Simulation summary

GaAl₄P₄Bi (space group R3m) / GFN1-xTB (tight binding) / unit cell volume (hexagonal axes, Z = 3): 727.7 Å³
barium hafnium tantalum oxide (Ba₂HfTaO₆) (space group Fm-3m) / r2SCAN / unit cell volume (40 atoms): 564.9 Å³
HgO (space group F-43m) / MACE-MPA-0 (machine-learned potential) / unit cell volume (8 atoms): 149.9 Å³ / volume per atom: 18.73 Å³
calcium antimonide (Ca₃Sb) (space group I4/mmm) / r2SCAN / unit cell volume (Z = 4): 563.2 Å³
thulium yttrium silver selenide (TmYAg₂Se₄) (space group Cmm2) / r2SCAN / cell volume V: 386.2 Å³ / number of atoms in the cell: 16
In₄B₂P₃Sb₃ (space group P3m1) / PBE / volume of the unit cell (12 atoms): 305.5 Å³ / volume per atom: 25.46 Å³
indium tin iodide (In₂SnI₆) (space group R3) / r2SCAN+D3(BJ) / unit cell volume (hexagonal axes, 27 atoms): 1176 Å³ / volume per atom: 43.57 Å³
cadmium beryllium sulfide (CdBe₂S₃) (space group Cc) / PBEsol / unit-cell volume (24 atoms): 409.8 Å³ / volume per atom: 17.08 Å³
Ga₂PAs (space group Cm) / PBE / volume of the unit cell: 533.9 Å³ / number of formula units Z: 6 / volume per atom: 22.24 Å³
silver copper aluminum selenide (AgCuAl₂Se₄) (space group I-42m) / r2SCAN+rVV10 / unit cell volume: 363.9 Å³ / number of formula units Z: 2
barium nickel germanide (BaNi₂Ge₂) (space group I4/mmm) / r2SCAN / cell volume (10 atoms): 203.0 Å³ / volume per atom: 20.30 Å³
AgPtPd₂ intermetallic (space group P4/mmm) / PBEsol / unit-cell volume: 60.36 Å³ / number of atoms in the cell: 4
Ga₃B₄P₇ (space group I-4m2) / PBEsol / unit cell volume (Z = 2): 416.0 Å³
titanium molybdenum carbide (TiMoC) (space group P3m1) / PBE / unit cell volume (Z = 1): 37.87 Å³ / volume per atom: 12.62 Å³
alpha-Sn (space group Fd-3m) / PET-OMat-S (machine-learned potential) / conventional cell volume: 294.6 Å³ / number of atoms in the cell: 8
CoSbS (space group P21/c) / PET-OMat-S (machine-learned potential) / unit cell volume (Z = 4): 207.0 Å³ / volume per atom: 17.25 Å³